Computed values

We ran HSE06 on CuPbF6 [R-3] (remark: another spin order may be lower) and found that its magnetic moment per formula unit is 1.00 μB.